Computed values

monoclinic chromium(II) bromide(20-1) surface (C2/m, #12), Br-terminated, with Cr beneath, from the bulk band edges by r2SCAN+U+rVV10 -> surface electron affinity χ 4.17 eV
Ba3Se2Po (P-3m1), (10-10) surface, 16.4 Å film by PBEsol -> surface electron affinity χ 2.67 eV
tetragonal YbHCl(103) surface (P4/nmm, #129), YbCl-terminated, with H beneath, from the bulk band edges by HSE06 -> surface electron affinity χ 1.46 eV
delafossite CuRhO2(10-11) surface, terminated by a half-occupied layer of Cu, with O beneath, from the bulk band edges by HSE06 -> surface electron affinity χ 3.93 eV